DFT results

- orthorhombic SnNbF$_6$ in Cmce: r2SCAN+rVV10 magnetic moment 0.00 μB/formula unit
- tetragonal CeCoSb$_2$ in P4/nmm: DFT-r2SCAN (remark: doubtful) net moment per formula unit 0.59 μB
- orthorhombic Zr$_5$Ge$_2$Sb$_2$ in Cmcm: DFT-r2SCAN magnetic moment per formula unit 0.00 μB
- triclinic NaBa$_{31}$Ti$_7$PN$_{32}$ in P1: r2SCANh total magnetic moment per formula unit 0.00 μB
- rhombohedral Fe$_2$O$_3$ in R-3c: DFT (LDA) (remark: other calculations of this phase find no net moment) total spin moment per formula unit 2.00 μB
- cubic ScNi$_2$Zn in Fm-3m: DFT-r2SCAN total spin moment 0.00 μB per formula unit
- orthorhombic Na$_2$MnBr$_2$Cl$_2$ in Pmm2: DFT-HSE06 (remark: another spin order may be lower) magnetic moment 5.00 μB per formula unit
- tetragonal Li$_3$NiOF$_3$ in P4/mmm: r2SCAN+U net moment 0.00 μB/formula unit
- Cd2TeSe in P3m1: rev-vdW-DF2 magnetic moment 0.00 μB/formula unit
- triclinic CuH$_4$NiO$_4$ in P-1: rVV10 (remark: another spin order may be lower) total magnetic moment 3.0 μB/formula unit
- orthorhombic V$_{15}$RhB$_{16}$ in Pmm2: DFT-r2SCAN net magnetic moment 0.00 μB per formula unit
- tetragonal MnFeIr in I4mm: DFT-r2SCAN net magnetic moment 0.00 μB per formula unit
- Ru3RhCo6 in P3m1: DFT-r2SCAN (remark: another spin order may be lower) magnetic moment 10.46 μB/formula unit
- monoclinic CeAsP$_4$ in P2$_1$/m: DFT-r2SCAN net magnetic moment 1.00 μB per formula unit
- hexagonal W$_3$B$_5$ in P-62m: DFT-r2SCAN magnetic moment 0.00 μB per formula unit
- rhombohedral RbTh$_3$As$_4$ in R-3m: DFT-PBE net magnetic moment 0.00 μB per formula unit